Compound, Space group, Functional, Remark, Result
Rh3GaC, "Pm-3m, No. 221", PBEsol, -, cell volume V (Z = 1) 63.70 Å³; volume per atom 12.74 Å³
Cs2Ru(NO)(C2O4)Cl3, P-1, r²SCAN, -, cell volume V 598.4 Å³; number of atoms in the cell 28
Rb4Zr6BCl18, "C2/m, No. 12", r2SCAN+rVV10, -, cell volume V (58 atoms) 1572 Å³
MgV2Cl6, "C2/m, No. 12", MACE-MPA-0+D3(BJ) (machine-learned potential), not the ground state, cell volume V (18 atoms) 383.0 Å³
NaLi2, "P63/mmc, No. 194", r²SCAN, -, cell volume V (12 atoms) 324.8 Å³
Zr2GaC, P63/mmc, PET-MAD-S 1.6 (machine-learned potential), -, cell volume V 136.1 Å³; number of atoms in the cell 8
SrTi2H6, "Pnma, No. 62", r²SCAN, -, cell volume V (36 atoms) 343.8 Å³
Ca4Fe9O17, "P1, No. 1", r2SCAN+U+rVV10, -, cell volume V (Z = 1) 349.8 Å³